{"compound": "Zr2AgNi3In2", "space_group": "#115", "method": "r2SCAN", "cell volume [Å³]": 131.1, "number of atoms in the cell": 8}
{"compound": "HfSTe", "space_group": "C2/m", "method": "rev-vdW-DF2", "cell volume [Å³]": 319.2, "number of formula units Z": 4, "volume per atom [Å³]": 26.60}
{"compound": "BaSrSn4O6", "space_group": "#38", "method": "r2SCAN", "cell volume [Å³]": 475.1, "number of formula units Z": 2}
{"compound": "KIn5S8", "space_group": "C2/m", "method": "r2SCAN+rVV10", "cell volume (Z = 2) [Å³]": 657.2, "volume per atom [Å³]": 23.47}
{"compound": "BaLa2InN", "space_group": "P4/mmm", "method": "r2SCAN", "cell volume (Z = 1) [Å³]": 146.8, "volume per atom [Å³]": 29.37}
{"compound": "SrCaAuAg", "space_group": "F-43m", "method": "HISS", "cell volume [Å³]": 442.8, "number of formula units Z": 4}
{"compound": "YNbO3", "space_group": "#4", "method": "r2SCAN", "cell volume [Å³]": 252.8, "number of formula units Z": 4}
{"compound": "MgCdHgO3", "space_group": "Cmc21", "method": "PET-OMat-S (machine-learned potential)", "cell volume [Å³]": 378.2, "number of formula units Z": 4}
{"compound": "CdHg3Te4", "space_group": "#31", "method": "PET-MAD-S 1.6 (machine-learned potential)", "cell volume [Å³]": 567.8, "number of formula units Z": 2, "volume per atom [Å³]": 35.49}
{"compound": "PbFeO(BO3)", "space_group": "#62", "method": "r2SCAN0", "cell volume [Å³]": 349.7, "number of formula units Z": 4, "volume per atom [Å³]": 12.49}
{"compound": "In2GaBAs4", "space_group": "#6", "method": "PBEsol", "cell volume (Z = 1) [Å³]": 180.7}
{"compound": "LiCaFeO3", "space_group": "C2", "method": "PET-OMat-S (machine-learned potential)", "cell volume [Å³]": 137.0, "number of formula units Z": 2, "volume per atom [Å³]": 11.42}
{"compound": "BaCdO2", "space_group": "#154", "method": "r2SCAN", "cell volume [Å³]": 235.2, "number of formula units Z": 3}
{"compound": "BaScAuSe3", "space_group": "#11", "method": "PET-OMAD-S (machine-learned potential)", "cell volume (12 atoms) [Å³]": 298.7, "volume per atom [Å³]": 24.89}
{"compound": "Ta3Te5", "space_group": "P21/m", "method": "r2SCAN+rVV10", "cell volume [Å³]": 821.1, "number of atoms in the cell": 32, "volume per atom [Å³]": 25.66}
{"compound": "Ca2CdAs2", "space_group": "#36", "method": "r2SCAN", "cell volume [Å³]": 509.7, "number of formula units Z": 4}
{"compound": "BiSbO4", "space_group": "I41/a", "method": "HSE06", "cell volume (24 atoms) [Å³]": 325.6}
{"compound": "CrRh", "space_group": "#166", "method": "vdW-DF3-opt2", "remark": "not the ground state; doubtful", "cell volume (hexagonal axes, Z = 3) [Å³]": 76.26, "volume per atom [Å³]": 12.71}
{"compound": "Ga2AlN2Sb", "space_group": "Imm2", "method": "PBEsol", "cell volume (Z = 2) [Å³]": 204.7}
{"compound": "TiNbRu3Ga", "space_group": "Amm2", "method": "vdW-DF2", "cell volume [Å³]": 189.7, "number of formula units Z": 2}
{"compound": "SrMg2O3", "space_group": "Immm", "method": "PBEsol", "cell volume (12 atoms) [Å³]": 146.0, "volume per atom [Å³]": 12.16}
{"compound": "MgPd3Ag2", "space_group": "P-3m1", "method": "r2SCAN+rVV10", "cell volume [Å³]": 94.03, "number of formula units Z": 1, "volume per atom [Å³]": 15.67}
{"compound": "HfTaC2", "space_group": "#187", "method": "MACE-MPA-0 (machine-learned potential)", "cell volume (4 atoms) [Å³]": 54.73, "volume per atom [Å³]": 13.68}
{"compound": "CaAgCl3", "space_group": "#167", "method": "r2SCAN+rVV10", "cell volume (hexagonal axes) [Å³]": 769.2, "number of formula units Z": 6, "volume per atom [Å³]": 25.64}